{"compound": "Heusler AlCo2Ta", "method": "GGA-PBEsol", "unit-cell volume [Å³]": 204.2, "number of atoms in the cell": 16, "volume per atom [Å³]": 12.77}
{"compound": "ZnY2O4", "space_group": "Fd-3m", "method": "GGA-PBEsol", "unit-cell volume [Å³]": 784.1, "number of formula units Z": 8}
{"compound": "CGaV3", "space_group": "#63", "method": "r2SCAN meta-GGA", "unit-cell volume (20 atoms) [Å³]": 239.8}
{"compound": "Janus SSeSn", "method": "r²SCAN+D3(BJ)", "unit-cell volume [Å³]": 73.87, "number of atoms in the cell": 3}
{"compound": "δ′-niobium(III) nitride", "method": "PET-MAD-S 1.6 (machine-learned potential)", "unit-cell volume [Å³]": 42.87, "number of formula units Z": 2, "volume per atom [Å³]": 10.72}
{"compound": "Zr3Fe8In", "space_group": "R3m", "method": "r2SCAN meta-GGA", "unit-cell volume (hexagonal axes, Z = 3) [Å³]": 531.7}
{"compound": "B6Ba3Ge2O16", "space_group": "#2", "method": "r2SCAN meta-GGA", "unit-cell volume (Z = 1) [Å³]": 321.3}
{"compound": "BaPdO3", "space_group": "P63mc", "method": "SevenNet-0 (machine-learned potential)", "unit-cell volume [Å³]": 158.7, "number of atoms in the cell": 10, "volume per atom [Å³]": 15.87}
{"compound": "Ag3BiCd2O6", "space_group": "#12", "method": "WC", "unit-cell volume (24 atoms) [Å³]": 381.7}
{"compound": "Hg2SSe", "space_group": "#8", "method": "GGA-PBEsol", "unit-cell volume [Å³]": 433.0, "number of formula units Z": 4}
{"compound": "H3IPb2", "space_group": "#164", "method": "DFT-LDA", "unit-cell volume (6 atoms) [Å³]": 106.5}
{"compound": "Ta3NbSe10", "space_group": "Pmm2", "method": "r2SCAN meta-GGA", "unit-cell volume [Å³]": 367.0, "number of formula units Z": 1, "volume per atom [Å³]": 26.21}
{"compound": "ordered Cs0.5K0.5BrF", "space_group": "#107", "method": "r²SCAN+rVV10", "unit-cell volume (12 atoms) [Å³]": 321.7, "volume per atom [Å³]": 26.81}
{"compound": "half-Heusler MnNiSb", "space_group": "F-43m", "method": "r2SCAN meta-GGA", "unit-cell volume (Z = 4) [Å³]": 204.4}
{"compound": "BaZnF4 (barium zinc fluoride)", "space_group": "#36", "method": "HSEsol", "unit-cell volume [Å³]": 349.4, "number of atoms in the cell": 24, "volume per atom [Å³]": 14.56}
{"compound": "Ag2GeS4Sr", "space_group": "#31", "method": "r²SCAN+rVV10", "remark": "doubtful: it relaxed to a cell whose proportions differ from the given one's by over 8%", "unit-cell volume (16 atoms) [Å³]": 375.5}
{"compound": "F10Sr3Yb2", "space_group": "#139", "method": "r2SCAN meta-GGA", "unit-cell volume (Z = 2) [Å³]": 460.8}
{"compound": "MgN2Ti", "space_group": "#59", "method": "r2SCAN meta-GGA", "unit-cell volume (8 atoms) [Å³]": 93.04, "volume per atom [Å³]": 11.63}
{"compound": "InYO2", "space_group": "P63/mmc", "method": "HSE06 hybrid DFT", "unit-cell volume (Z = 2) [Å³]": 133.1, "volume per atom [Å³]": 16.63}
{"compound": "CuInLu", "space_group": "#189", "method": "r2SCAN meta-GGA", "unit-cell volume [Å³]": 179.4, "number of atoms in the cell": 9}
{"compound": "Ni2WO5", "space_group": "P-1", "method": "r²SCAN+U", "unit-cell volume (Z = 2) [Å³]": 172.3}
{"compound": "ordered InP0.5As0.25Sb0.25", "space_group": "#1", "method": "GGA-PBEsol", "unit-cell volume [Å³]": 226.4, "number of atoms in the cell": 8}
{"compound": "CoFeNi3", "space_group": "#107", "method": "MEAM (force field)", "unit-cell volume (10 atoms) [Å³]": 111.7}
{"compound": "LaOsP", "space_group": "#129", "method": "r²SCAN+rVV10", "unit-cell volume [Å³]": 129.4, "number of formula units Z": 2, "volume per atom [Å³]": 21.57}